Simulation summary

Ag3In(AsO4)2 in C2/m | r2SCAN+SOC (remark: The undoped crystal's own electrons and holes change the coefficient by 10 μV/K or more up to 10¹⁸ per cm³ at 600 K and up to 10¹⁹ at 900 K, and the second set's often at heavier doping and lower temperature too. Those values, of which some even have their sign reversed, hang on the gap, and on giving electrons and holes the same relaxation time. r2SCAN usually makes a gap too narrow. HSE06 gives these bands a gap of 2.00 eV) | electrical conductivity per relaxation time σ/τ of the undoped material at 600 K 0.0046 ×10¹⁸ per Ω m s | electrical conductivity per relaxation time σ/τ of the undoped material at 900 K 0.11 ×10¹⁸ per Ω m s
HfSeS in P3m1 | HSE06+SOC | a-axis electrical conductivity per relaxation time σ/τ of the undoped material at 900 K 0.0073 ×10¹⁸ per Ω m s | intrinsic σ/τ along c at 900 K 0.0011 ×10¹⁸ per Ω m s
B9MgN in R-3m | r2SCAN+SOC | a-axis electrical conductivity per relaxation time σ/τ of the undoped material at 900 K 9e-05 ×10¹⁸ per Ω m s | intrinsic σ/τ along c at 900 K 0.00012 ×10¹⁸ per Ω m s
chalcopyrite In0.5Ga0.5Sb | HSE06+SOC | electrical conductivity per relaxation time σ/τ of the undoped material at 300 K 0.00045 ×10¹⁸ per Ω m s | electrical conductivity per relaxation time σ/τ of the undoped material at 600 K 0.052 ×10¹⁸ per Ω m s | electrical conductivity per relaxation time σ/τ of the undoped material at 900 K 0.30 ×10¹⁸ per Ω m s
AgBa2O6Sb in I4/m | r2SCAN+SOC (remark: The undoped crystal's own electrons and holes change the coefficient by 10 μV/K or more up to 10¹⁸ per cm³ at 600 K and up to 10²⁰ at 900 K, and the second set's often at heavier doping and lower temperature too. Those values, of which some even have their sign reversed, hang on the gap, and on giving electrons and holes the same relaxation time. r2SCAN usually makes a gap too narrow. HSE06 gives these bands a gap of 1.86 eV) | a-axis electrical conductivity per relaxation time σ/τ of the undoped material at 600 K 0.0027 ×10¹⁸ per Ω m s | a-axis electrical conductivity per relaxation time σ/τ of the undoped material at 900 K 0.10 ×10¹⁸ per Ω m s | intrinsic σ/τ along c at 600 K 0.0019 ×10¹⁸ per Ω m s | intrinsic σ/τ along c at 900 K 0.053 ×10¹⁸ per Ω m s
cobalt palladium phosphide (CoPdP) in P4/nmm | r2SCAN+SOC (remark: The undoped crystal's own electrons and holes change the coefficient by 10 μV/K or more up to 10²¹ per cm³ at 300 K, up to 10²¹ at 600 K and up to 10²¹ at 900 K, and the second set's often at heavier doping and lower temperature too. Those values, of which some even have their sign reversed, hang on the overlap, and on giving electrons and holes the same relaxation time. r2SCAN can close a real gap. HSE06 gives these bands no gap) | a-axis electrical conductivity per relaxation time σ/τ of the undoped material at 300 K 110 ×10¹⁸ per Ω m s | a-axis electrical conductivity per relaxation time σ/τ of the undoped material at 600 K 120 ×10¹⁸ per Ω m s | a-axis electrical conductivity per relaxation time σ/τ of the undoped material at 900 K 130 ×10¹⁸ per Ω m s | intrinsic σ/τ along c at 300 K 130 ×10¹⁸ per Ω m s | intrinsic σ/τ along c at 600 K 130 ×10¹⁸ per Ω m s | intrinsic σ/τ along c at 900 K 130 ×10¹⁸ per Ω m s
cesium platinum selenide (CsPt2Se3) in R-3m | HSE06+SOC | a-axis electrical conductivity per relaxation time σ/τ of the undoped material at 900 K 0.0012 ×10¹⁸ per Ω m s | intrinsic σ/τ along c at 900 K 0.00038 ×10¹⁸ per Ω m s
OSTh in P4/nmm | HSE06+SOC | electrical conductivity per relaxation time σ/τ of the undoped material at 900 K 3.3e-05 ×10¹⁸ per Ω m s
Sr2ZnBiP in P21/m | r2SCAN+SOC (remark: The undoped crystal's own electrons and holes change the coefficient by 10 μV/K or more up to 10¹⁸ per cm³ at 600 K and up to 10¹⁹ at 900 K, and the second set's often at heavier doping and lower temperature too. Those values hang on the gap, and on giving electrons and holes the same relaxation time. r2SCAN usually makes a gap too narrow) | electrical conductivity per relaxation time σ/τ of the undoped material at 300 K 0.00041 ×10¹⁸ per Ω m s | electrical conductivity per relaxation time σ/τ of the undoped material at 600 K 0.092 ×10¹⁸ per Ω m s | electrical conductivity per relaxation time σ/τ of the undoped material at 900 K 0.68 ×10¹⁸ per Ω m s
potassium tin arsenide (KSnAs) in P6_3mc | r2SCAN+SOC (remark: The undoped crystal's own electrons and holes change the coefficient by 10 μV/K or more up to 10¹⁸ per cm³ at 900 K, and the second set's often at heavier doping and lower temperature too. Those values hang on the gap, and on giving electrons and holes the same relaxation time. r2SCAN usually makes a gap too narrow. HSE06 gives these bands a gap of 0.87 eV) | electrical conductivity per relaxation time σ/τ of the undoped material at 600 K 0.0038 ×10¹⁸ per Ω m s | electrical conductivity per relaxation time σ/τ of the undoped material at 900 K 0.077 ×10¹⁸ per Ω m s
Ba2Bi2O2Se3 in C2/m | HSE06+SOC | electrical conductivity per relaxation time σ/τ of the undoped material at 900 K 0.0019 ×10¹⁸ per Ω m s
barium strontium calcium telluride (Ba3Sr2CaTe6) in C2/m | r2SCAN+SOC | σ/τ (undoped, best-conducting axis, 900 K) 0.00025 ×10¹⁸ per Ω m s | σ/τ (no doping, second principal direction, T = 900 K) 0.00025 ×10¹⁸ per Ω m s | σ/τ (no doping, third principal direction, T = 900 K) 0.00024 ×10¹⁸ per Ω m s
Ag2HgS2Se2Sn in Fmm2 | r2SCAN+SOC (remark: The undoped crystal's own electrons and holes change the coefficient by 10 μV/K or more up to 10¹⁹ per cm³ at 300 K, up to 10²⁰ at 600 K and up to 10²⁰ at 900 K, and the second set's often at heavier doping and lower temperature too. Those values, of which some even have their sign reversed, hang on the gap, and on giving electrons and holes the same relaxation time. r2SCAN usually makes a gap too narrow. HSE06 gives these bands a gap of 0.59 eV) | intrinsic σ/τ along c at 300 K 0.23 ×10¹⁸ per Ω m s | intrinsic σ/τ along c at 600 K 1.0 ×10¹⁸ per Ω m s | intrinsic σ/τ along c at 900 K 2.3 ×10¹⁸ per Ω m s
BaPt in P63/mmc | r2SCAN+SOC (remark: The undoped crystal's own electrons and holes change the coefficient by 10 μV/K or more up to 10²¹ per cm³ at 300 K, up to 10²¹ at 600 K and up to 10²¹ at 900 K, and the second set's often at heavier doping and lower temperature too. Those values, of which some even have their sign reversed, hang on the overlap, and on giving electrons and holes the same relaxation time. HSE06 gives these bands no gap) | electrical conductivity per relaxation time σ/τ of the undoped material at 300 K 91 ×10¹⁸ per Ω m s | electrical conductivity per relaxation time σ/τ of the undoped material at 600 K 98 ×10¹⁸ per Ω m s | electrical conductivity per relaxation time σ/τ of the undoped material at 900 K 110 ×10¹⁸ per Ω m s
Cu2S2Se2SiZn in Fmm2 | r2SCAN+SOC | electrical conductivity per relaxation time σ/τ of the undoped material at 900 K 0.0043 ×10¹⁸ per Ω m s
YIrSi3 in I4mm | r2SCAN+SOC (remark: The undoped crystal's own electrons and holes change the coefficient by 10 μV/K or more up to 10²¹ per cm³ at 300 K, up to 10²¹ at 600 K and up to 10²¹ at 900 K, and the second set's often at heavier doping and lower temperature too. Those values hang on the overlap, and on giving electrons and holes the same relaxation time. HSE06 gives these bands no gap) | a-axis electrical conductivity per relaxation time σ/τ of the undoped material at 300 K 330 ×10¹⁸ per Ω m s | a-axis electrical conductivity per relaxation time σ/τ of the undoped material at 600 K 340 ×10¹⁸ per Ω m s | a-axis electrical conductivity per relaxation time σ/τ of the undoped material at 900 K 340 ×10¹⁸ per Ω m s | intrinsic σ/τ along c at 300 K 340 ×10¹⁸ per Ω m s | intrinsic σ/τ along c at 600 K 340 ×10¹⁸ per Ω m s | intrinsic σ/τ along c at 900 K 340 ×10¹⁸ per Ω m s